First-principles data

| Formula | Space group | System | Method | Result |
|---|---|---|---|---|
| Au4PdMg3 | P4/mmm, no. 123 | - | DFT (r2SCAN) | permittivity at 633 nm (ε1) -15; permittivity at 633 nm (ε2) 10 |
| YMgInS4 | Imma | Sn on In's site, in the growth that favours it most | r²SCAN with HSE06 band edges | formation energy with Fermi level in mid gap -0.36 eV |